Computed values

With PW91, we obtain for zinc-blende Si0.5Ge0.5 a unit cell volume (8 atoms) of 175.3 Å³.

Calculations on Hf8Ta4C7N4 (P3m1, #156) with DFT-r2SCAN yield a cell volume (Z = 1) of 279.4 Å³.

With PET-OMat-S (machine-learned potential), we obtain for monoclinic zirconia a unit-cell volume (12 atoms) of 144.5 Å³.

With PET-OMAD-S (machine-learned potential), we obtain for ordered GaP0.4As0.6 (Imm2, #44) a volume of the unit cell (20 atoms) of 432.2 Å³.

Calculations on UIrAl (P-62m) with DFT-r2SCAN yield a unit cell volume (Z = 3) of 170.8 Å³.

With rev-vdW-DF2, we obtain for SnZnSe2 (P63mc) a cell volume V (Z = 2) of 223.7 Å³.

With DFT-PBEsol, we obtain for BeMg3S4 (I-42m, #121) a unit cell volume of 322.5 Å³ and a number of atoms in the cell of 16.

With PBE+U, we obtain for La3CoSnO8 (Cmcm) a cell volume (52 atoms) of 789.4 Å³.

Calculations on Pb3CdSeTe3 (Pmmm, #47) with DFT-PBEsol yield a unit cell volume of 244.4 Å³, a number of formula units Z of 1 and a volume per atom of 30.55 Å³.

With r2SCAN+rVV10, we obtain for HgZnGa2As2Se2 (Pm, #6) a unit cell volume of 191.0 Å³ and a number of formula units Z of 1.

With DFT-HSE06, we obtain for PbCd2ZnSe4 (Pm) a cell volume V (8 atoms) of 231.9 Å³.

With DFT-HSE06, we obtain for Hg2MgSSe2 (P3m1) a volume of the unit cell of 326.5 Å³ and a number of formula units Z of 2.

Calculations on SrCu2GeS2Se2 (C2) with PET-OMat-S (machine-learned potential) yield a unit-cell volume of 368.3 Å³ and a number of formula units Z of 2.

With PET-OMAD-S+D3(BJ) (machine-learned potential), we obtain for In3Ga2P2Sb3 (R3m, #160) a volume of the conventional unit cell (hexagonal axes) of 823.6 Å³, a number of formula units Z of 3 and a volume per atom of 27.45 Å³.

With HSEsol+SOC, we obtain for CaAg6Ga2 (P4/mmm) a volume of the conventional unit cell of 166.5 Å³ and a number of atoms in the cell of 9.

Calculations on Ti4AgIn (Cmmm) with DFT-r2SCAN yield a unit cell volume of 213.2 Å³ and a number of formula units Z of 2.

With PET-OMat-S (machine-learned potential), we obtain for RbNaAg2Se2 (C2/m) a conventional cell volume of 436.3 Å³ and a number of formula units Z of 2.

With EAM (force field), we obtain for AgCu2Al (Fm-3m) a unit-cell volume (Z = 4) of 231.8 Å³ and a volume per atom of 14.49 Å³.

Calculations on Y2Ag4In3 (P-3m1) with DFT-r2SCAN yield a unit-cell volume of 194.5 Å³ and a number of atoms in the cell of 9.

With DFT-r2SCAN, we obtain for FePtNiSi3 (Pmm2, #25) a conventional cell volume (6 atoms) of 81.33 Å³.

Calculations on Ru2Co2NiSi10 (R3m, #160) with DFT-r2SCAN yield a conventional cell volume (hexagonal axes) of 607.3 Å³ and a number of atoms in the cell of 45.

Calculations on Al4NPAs2 (I-42m) with PET-MAD-S 1.6 (machine-learned potential) yield a unit cell volume (16 atoms) of 294.6 Å³ and a volume per atom of 18.41 Å³.

Calculations on CaAuSb (P6_3/mmc, #194) with DFT-PBE yield a unit cell volume of 157.0 Å³ and a number of atoms in the cell of 6.

With DFT-r2SCAN, we obtain for La15Y4Sc (P4/mmm, #123) a volume of the unit cell (Z = 1) of 736.0 Å³.

Calculations on SOCl2 (thionyl chloride) (Cm, #8) with r2SCAN+D4 yield a volume of the conventional unit cell (8 atoms) of 196.6 Å³ and a volume per atom of 24.57 Å³.

Calculations on AgGaO2 (silver gallium oxide) (Pna2_1, #33) with PET-OMat-S (machine-learned potential) yield a volume of the conventional unit cell of 227.5 Å³, a number of atoms in the cell of 16 and a volume per atom of 14.22 Å³.

With DFT-PBE, we obtain for CuPt-type InGaP2 a conventional cell volume (hexagonal axes) of 283.8 Å³ and a number of formula units Z of 3.

Calculations on HgGa2Br8 (C2/c) with r2SCAN+rVV10 yield a cell volume V of 1373 Å³ and a number of atoms in the cell of 44.

Calculations on LaBiO4 (C2/c, #15) with SevenNet-0+D3(BJ) (machine-learned potential) yield a cell volume V of 358.6 Å³ and a number of atoms in the cell of 24.

Calculations on YHf2Co3 (P4/mmm, #123) with DFT-PBEsol yield a unit cell volume (Z = 1) of 95.94 Å³.

With SevenNet-l3i5 (machine-learned potential), we obtain for Cs4NiPtSe4 (Cm, #8) a cell volume of 686.5 Å³ and a number of formula units Z of 2.

Calculations on Pt3FeNi4 (Pmm2, #25) with DFT-HSE06 (remark: doubtful) yield a unit-cell volume of 105.8 Å³, a number of atoms in the cell of 8 and a volume per atom of 13.23 Å³.